Simulation summary

Crystal; Symmetry; Functional; Result
ordered Cd0.125Zn0.875Se; F-43m; r2SCAN; "rms atomic displacement of cadmium per Cartesian direction at 298 K 0.126 angstrom; rms atomic displacement of zinc per Cartesian direction at 298 K 0.116 angstrom; rms atomic displacement of selenium per Cartesian direction at 298 K 0.101 angstrom"
AlVMoO7; Pnma; r2SCAN; "rms atomic displacement of aluminum per Cartesian direction at 298 K 0.074 angstrom; rms atomic displacement of vanadium per Cartesian direction at 298 K 0.080 angstrom; rms atomic displacement of molybdenum per Cartesian direction at 298 K 0.070 angstrom; rms atomic displacement of oxygen per Cartesian direction at 298 K 0.111 angstrom"